compound, symmetry, functional, electrons outside the atoms per formula unit
rubidium gold oxide Rb12Au6O, "R-3, No. 148", r2SCAN meta-GGA, 0.14
strontium bismuth antimonide Sr10Bi3Sb3, "P-62m, No. 189", r2SCAN+rVV10, 0.62